[r2SCAN+SOC] LiB13C2 (Imma), electrons: Seebeck coefficient at 900 K (doping 1e+18 per cm³) = -728 μV/K, Seebeck coefficient at 900 K (doping 1e+19 per cm³) = -530 μV/K, Seebeck coefficient at 900 K (doping 1e+20 per cm³) = -334 μV/K, Seebeck coefficient at 900 K (doping 1e+21 per cm³) = -158 μV/K
[HSE06+SOC] Sn₅TeSe₄ (C2/m, #12), electron carriers: Seebeck coefficient at 900 K (doping 1e+18 per cm³) = -3 μV/K, Seebeck coefficient at 900 K (doping 1e+19 per cm³) = -43 μV/K, Seebeck coefficient at 900 K (doping 1e+20 per cm³) = -173 μV/K, Seebeck coefficient at 900 K (doping 1e+21 per cm³) = -78 μV/K
[r2SCAN] LiNb₂O₄ (Pnnm, #58): nearest neighbours (Nb–O) = 2.08 Å, nearest neighbours (Li–O) = 2.11 Å
[r2SCAN] β-Si₃N₄, He diffusing interstitially, q = 0: migration barrier (along [0 0 1]) = 0.00 eV
[r2SCAN] ScRh₃Al₂ (P3̄m1, #164), (101̄4) face: work function = 4.38 eV
[r2SCAN] Mg4Ag4Zn3 (I4/mmm): states at the Fermi level per eV per atom of its element (Ag 4d) = 0.026, states at the Fermi level per eV per atom of its element (Zn 3d) = 0.004
[r2SCAN] Ca₂MgPd₂ (P4/mbm, #127): unscreened plasma energy of free electrons = 4.58 eV, least unscreened plasma energy over polarisations = 3.87 eV, lowest plasmon = 7.37 eV, plasmonic quality −ε1/ε2 at 633 nm = 0.99, sunlight absorbed by an opaque piece = 33 %, daylight through a 10 nm film = 45 %
[PBEsol] ZrPt₆Ag (P4/mmm, #123), -2.4% isotropic strain within the (001) plane: volume = 15.3 Å³/atom